{"compound": "KCe2S4", "space_group": "Fd-3m", "method": "HSE06 hybrid DFT", "sizes of the largest moments within atomic spheres (Ce) [μB]": 0.96}
{"compound": "As2SO6", "space_group": "P2_12_12", "system": "Cl incorporated on the O sublattice, site 4c at 0.12 0.09 0.37, in the growth that favours it most", "method": "r²SCAN+rVV10 with HSE06 band edges", "formation energy with Fermi level in mid gap [eV]": 1.22}
{"compound": "ZrSi2O6", "space_group": "C2/c", "system": "O vacancy, site 8f at 0.14 0.5 0.96", "method": "r²SCAN with HSE06 band edges", "remark": "further charges may be stable", "zero phonon line (hole capture at charge -1) [eV]": 6.25, "relaxation energy (hole capture at charge -1) [eV]": 1.32, "mean phonon energy (hole capture at charge -1) [meV]": 71, "lower bound on the Huang Rhys factor (hole capture at charge -1)": 18.5, "classical barrier to nonradiative capture (hole capture at charge -1) [eV]": 4.62, "emission peak if radiative (hole capture at charge -1) [eV]": 4.93}
{"compound": "PtBe", "space_group": "Pm-3m", "method": "r2SCAN meta-GGA", "theoretical band gap [eV]": 0.00}
{"compound": "Zn2ScSbO6", "space_group": "R3", "system": "holes", "method": "r²SCAN+SOC", "Seebeck coefficient at 600 K (doping 1e+18 per cm³) [μV/K]": 827, "Seebeck coefficient at 600 K (doping 1e+19 per cm³) [μV/K]": 629, "Seebeck coefficient at 600 K (doping 1e+20 per cm³) [μV/K]": 430, "Seebeck coefficient at 600 K (doping 1e+21 per cm³) [μV/K]": 234}
{"compound": "Hf2MnPt", "space_group": "P4/mmm", "method": "r2SCAN meta-GGA", "resistivity times mean free path along worst axis [×10⁻¹⁶ Ω m²]": 18.1}
{"compound": "CaCu2O2", "space_group": "I4_1/amd", "method": "r2SCAN meta-GGA", "mean Bader charge (Ca) [e]": 1.56, "mean Bader charge (Cu) [e]": 0.51, "mean Bader charge (O) [e]": -1.29}
{"compound": "FeNbMo2Se8", "space_group": "Pmm2", "method": "r²SCAN+rVV10", "electrons per atom (filled shells, Fe 3d)": 6.7, "band centre from the Fermi level (filled shells, Fe 3d) [eV]": -2.52, "electrons per atom (filled shells, Nb 4d)": 4.1, "electrons per atom (filled shells, Mo 4d)": 5.2, "band centre from the Fermi level (filled shells, Mo 4d) [eV]": -3.05, "electrons per atom (filled shells, Se 4p)": 4.2}
{"compound": "Ba3B10O17Br2", "space_group": "C2/c", "method": "r2SCAN meta-GGA", "field gradient Vzz (Br) [×10²¹ V/m²]": 8.20, "field gradient's asymmetry (Br)": 0.96, "quadrupole coupling size (Br) [MHz]": 61.2, "highest NQR line (Br) [MHz]": 35.0}
{"compound": "La3BeVS7", "space_group": "P6_3", "method": "r2SCAN meta-GGA", "energy of formation [eV/atom]": -2.01}
{"compound": "Sc6BiAs3P2", "space_group": "C2/m", "method": "r2SCAN meta-GGA", "plasma frequency [eV]": 2.43, "rms Fermi velocity [×10⁵ m/s]": 5.83, "resistivity times mean free path [×10⁻¹⁶ Ω m²]": 50.2, "lowest plasma frequency [eV]": 2.32, "highest plasma frequency [eV]": 2.54, "resistivity times mean free path along best axis [×10⁻¹⁶ Ω m²]": 46.7}
{"compound": "BaSr2CaMg4Co4Sn8", "space_group": "I4/mmm", "method": "MACE-MPA-0 (machine-learned potential)", "energy of formation [eV/atom]": -0.19}
{"compound": "La4AlSi3", "space_group": "Pmm2", "method": "r2SCAN meta-GGA", "volume [Å³/atom]": 26.9}
{"compound": "Tl3Co(NO2)6", "space_group": "Fm-3", "method": "r²SCAN+U", "bulk over shear modulus": 2.47, "longitudinal sound speed [km/s]": 2.87, "transverse sound speed [km/s]": 1.47, "mean sound speed [km/s]": 1.65, "Debye temperature [K]": 204, "minimum lattice thermal conductivity [W/(m K)]": 0.56}
{"compound": "Rb2PdF6", "space_group": "Fm-3m", "system": "Rb interstitial", "method": "r²SCAN with HSE06 band edges", "remark": "further charges may be stable", "emission width at 300 K (hole capture at charge 0) [eV]": 0.72}
{"compound": "TiRu3C", "space_group": "Pm-3m", "method": "HSE06 hybrid DFT", "energy of formation [eV/atom]": -0.39}
{"compound": "Zr4AsN2S", "space_group": "P-6m2", "method": "r2SCAN meta-GGA", "resistivity from phonons at 300 K (in the basal plane) [μΩ cm]": 32.05, "resistivity from phonons at 300 K (along c) [μΩ cm]": 64.40, "electron-phonon coupling constant λ": 0.736, "electrons' mean free path at 300 K [nm]": 4.374}
{"compound": "Na2CeCo3F12", "space_group": "R-3m", "method": "r²SCAN+U", "field gradient Vzz (Na) [×10²¹ V/m²]": 1.77, "field gradient's asymmetry (Na)": 0.00, "quadrupole coupling size (Na) [MHz]": 4.45, "highest NQR line (Na) [MHz]": 2.23, "field gradient Vzz (Co) [×10²¹ V/m²]": 6.67, "field gradient's asymmetry (Co)": 0.86}
{"compound": "I4/mmm MoSi2(001) on I4/mmm Rb2HgO2(001)", "method": "r²SCAN+rVV10", "shortest distance across [Å]": 3.40, "interface dipole [eV]": 1.66}
{"compound": "In2TeSeH2", "space_group": "P-6m2", "method": "DFT (PBEsol)", "remark": "without LO-TO splitting", "top optical phonon [cm-1]": 696}
{"compound": "NbCrCo", "space_group": "Amm2", "method": "r2SCAN meta-GGA", "volume [Å³/atom]": 13.3}
{"compound": "YbAu3Al7", "space_group": "R-3c", "method": "r2SCAN meta-GGA", "density [g/cm³]": 8.05}
{"compound": "BaZn7O8", "space_group": "P3m1", "method": "HSE06 hybrid DFT", "theoretical band gap [eV]": 2.51}
{"compound": "ZnTiN2", "space_group": "I-42d", "method": "DFT-LDA", "volume [Å³/atom]": 11.5}